- LuO$_{3}$Rh perovskite: r2SCAN, harmonic r2SCAN first phonon gap ω$_{top}$/ω$_{bottom}$ (no gap = 1) 1.02, r2SCAN-calculated energy of zero-point motion 64.5 meV per atom, r²SCAN-calculated S$_{vib}$ at 298 K 104.5 J/(mol K)